First-principles data

## monoclinic ZnAu₂SiSe₂S₂ [C2, no. 5]
MACE-MPA-0 (machine-learned potential) results
remark: doubtful: it relaxed to a cell whose proportions differ from the given one's by over 8%
unit cell volume (Z = 2): 376.5 Å³
volume per atom: 23.53 Å³

## orthorhombic Co₂YSi [Cmcm, no. 63]
DFT-r2SCAN results
unit cell volume (16 atoms): 246.9 Å³

## orthorhombic AlScTe₂H₂ [Pmm2, no. 25]
DFT (LDA) results
unit cell volume: 100.4 Å³
number of formula units Z: 1
volume per atom: 16.73 Å³

## V9Nb2 [C2/m]
DFT-PBEsol results
unit cell volume (Z = 2): 303.9 Å³
volume per atom: 13.81 Å³

## NbMo [Pm-3m]
r2SCAN+SOC results
unit cell volume: 33.37 Å³
number of formula units Z: 1

## Ti3NbP5 [P3m1]
r2SCAN+rVV10 results
unit cell volume: 1123 Å³
number of formula units Z: 8

## monoclinic TlKSiSeS₂ [C2/m, no. 12]
r2SCAN+rVV10 results
unit cell volume (24 atoms): 658.6 Å³

## Ag2HgGeS2Te2 [Fmm2]
SOGGA results
unit cell volume: 840.7 Å³
number of formula units Z: 4